Computed values

Within r²SCAN, CuP₂Si₂ in Cm is found to have a total magnetization per formula unit of 0.00 μ_B.